Calculated properties

crystal, symmetry, case, functional, result
Ni₆SnSr₂, C2/m, under uniaxial strain of +1% in the [100] direction, r2SCAN, longest Ni–X distance (X = first-shell neighbor) 3.081 Å; average strain perpendicular to the loading direction -0.281 %
Cu₂Mg₃NiY₆, Cmmm, -1% equibiaxial strain in (010), r2SCAN, longest Ni–X distance (X = first-shell neighbor) 2.944 Å; strain along the (010) plane normal 0.921 %